Computed values

Sc2I2Cl (space group C2/m) was studied in r2SCAN+SOC, where its spin-splitting energy ΔE (VB) equals 0.00 meV, its linear spin-splitting coefficient for holes equals 0.00 eV Å, its spin splitting of the conduction band equals 0.00 meV and its conduction-band spin-splitting constant α equals 0.00 eV Å.
Within r2SCAN+SOC, Cs1 I3 K1 Li1 (space group Cmcm) is found to have a spin-splitting energy ΔE (VB) of 0.00 meV, a linear spin-splitting coefficient for holes of 0.00 eV Å, a spin splitting of the conduction band of 0.00 meV and a conduction-band spin-splitting constant α of 0.00 eV Å.
Within r2SCAN+SOC, Ga2 O18 Se6 Sr3 (space group R-3c) is found to have a spin-splitting energy ΔE (VB) of 0.00 meV, a linear spin-splitting coefficient for holes of 0.00 eV Å, a spin splitting of the conduction band of 0.00 meV and a conduction-band spin-splitting constant α of 0.00 eV Å.
Mg4 Na1 O12 V3 (space group I-42d) was studied in r2SCAN+SOC, where its spin-splitting energy ΔE (VB) equals 3 meV, its linear spin-splitting coefficient for holes equals 0.08 eV Å and its spin splitting of the conduction band equals 0.00 meV.
Ba1 O5 Se2 (space group C2/c) was studied in r2SCAN+SOC, where its spin-splitting energy ΔE (VB) equals 0.00 meV, its linear spin-splitting coefficient for holes equals 0.00 eV Å, its spin splitting of the conduction band equals 0.00 meV and its conduction-band spin-splitting constant α equals 0.00 eV Å.
Within r2SCAN+SOC, Bi1 Li1 O2 (space group P4/nmm) is found to have a spin-splitting energy ΔE (VB) of 0.00 meV, a linear spin-splitting coefficient for holes of 0.00 eV Å, a spin splitting of the conduction band of 0.00 meV and a conduction-band spin-splitting constant α of 0.00 eV Å.
Cl6 Ge1 Sr2 (space group P2₁/c) was studied in r2SCAN+SOC, where its spin-splitting energy ΔE (VB) equals 0.00 meV, its linear spin-splitting coefficient for holes equals 0.00 eV Å, its spin splitting of the conduction band equals 0.00 meV and its conduction-band spin-splitting constant α equals 0.00 eV Å.
Within r2SCAN+SOC, O7 Rh2 Zr2 (space group Fd-3m) is found to have a spin-splitting energy ΔE (VB) of 0.00 meV, a linear spin-splitting coefficient for holes of 0.00 eV Å, a spin splitting of the conduction band of 0.00 meV and a conduction-band spin-splitting constant α of 0.00 eV Å.
La2 O6 Sc1 Y1 (space group P2₁/c) was studied in r2SCAN+SOC, where its spin-splitting energy ΔE (VB) equals 0.00 meV, its linear spin-splitting coefficient for holes equals 0.00 eV Å, its spin splitting of the conduction band equals 0.00 meV and its conduction-band spin-splitting constant α equals 0.00 eV Å.
Li2MgGeO4 (space group Pmn21) was studied in r2SCAN+SOC, where its spin-splitting energy ΔE (VB) equals 0.00 meV and its spin splitting of the conduction band equals 0.00 meV.
Within r2SCAN+SOC, Bi1 In1 Ni2 Ti2 (space group I-42d) is found to have a spin-splitting energy ΔE (VB) of 0.00 meV, a spin splitting of the conduction band of 13 meV and a conduction-band spin-splitting constant α of 0.29 eV Å.
Within r2SCAN+SOC, Hf2 N2 O1 (space group P1) is found to have a spin-splitting energy ΔE (VB) of 33 meV, a linear spin-splitting coefficient for holes of 0.25 eV Å, a spin splitting of the conduction band of 0.00 meV and a conduction-band spin-splitting constant α of 0.06 eV Å.
Cs2LiAgSe2 (space group Ibam) was studied in r2SCAN+SOC, where its spin-splitting energy ΔE (VB) equals 0.00 meV, its linear spin-splitting coefficient for holes equals 0.00 eV Å, its spin splitting of the conduction band equals 0.00 meV and its conduction-band spin-splitting constant α equals 0.00 eV Å.
LiTaO2 (space group P63/mmc) was studied in r2SCAN+SOC, where its spin-splitting energy ΔE (VB) equals 0.00 meV, its linear spin-splitting coefficient for holes equals 0.00 eV Å, its spin splitting of the conduction band equals 0.00 meV and its conduction-band spin-splitting constant α equals 0.00 eV Å.
C₂₄H₃₂N₂O₄ (space group P-1) was studied in r2SCAN+SOC, where its spin-splitting energy ΔE (VB) equals 0.00 meV, its linear spin-splitting coefficient for holes equals 0.00 eV Å, its spin splitting of the conduction band equals 0.00 meV and its conduction-band spin-splitting constant α equals 0.00 eV Å.
Within r2SCAN+SOC, CH₆LiN₅O₅ (space group P2₁/c) is found to have a spin-splitting energy ΔE (VB) of 0.00 meV, a linear spin-splitting coefficient for holes of 0.00 eV Å, a spin splitting of the conduction band of 0.00 meV and a conduction-band spin-splitting constant α of 0.00 eV Å.
Within r2SCAN+SOC, La2 O13 P4 (space group C222₁) is found to have a spin-splitting energy ΔE (VB) of 0.00 meV and a spin splitting of the conduction band of 0.00 meV.
Within r2SCAN+SOC, Cs1 Hg1 Na1 S2 (space group Cmme) is found to have a spin-splitting energy ΔE (VB) of 0.00 meV, a linear spin-splitting coefficient for holes of 0.00 eV Å, a spin splitting of the conduction band of 0.00 meV and a conduction-band spin-splitting constant α of 0.00 eV Å.
Within r2SCAN+SOC, F2 Ni1 S6 (space group C2/m) is found to have a spin-splitting energy ΔE (VB) of 0.00 meV, a linear spin-splitting coefficient for holes of 0.00 eV Å, a spin splitting of the conduction band of 0.00 meV and a conduction-band spin-splitting constant α of 0.00 eV Å.
Within r2SCAN+SOC, Tl3SbSe3 (space group P213) is found to have a spin-splitting energy ΔE (VB) of 15 meV and a spin splitting of the conduction band of 65 meV.
TlBrCl4 (space group C2/c) was studied in r2SCAN+SOC, where its spin-splitting energy ΔE (VB) equals 0.00 meV, its linear spin-splitting coefficient for holes equals 0.00 eV Å, its spin splitting of the conduction band equals 0.00 meV and its conduction-band spin-splitting constant α equals 0.00 eV Å.
C₁₀H₆Br₆HgN₂ (space group C2/m) was studied in r2SCAN+SOC, where its spin-splitting energy ΔE (VB) equals 0.00 meV, its linear spin-splitting coefficient for holes equals 0.00 eV Å, its spin splitting of the conduction band equals 0.00 meV and its conduction-band spin-splitting constant α equals 0.00 eV Å.
N1 O2 Sr1 Ta1 (space group Pc) was studied in r2SCAN+SOC, where its spin-splitting energy ΔE (VB) equals 0.00 meV, its linear spin-splitting coefficient for holes equals 0.09 eV Å, its spin splitting of the conduction band equals 7 meV and its conduction-band spin-splitting constant α equals 0.23 eV Å.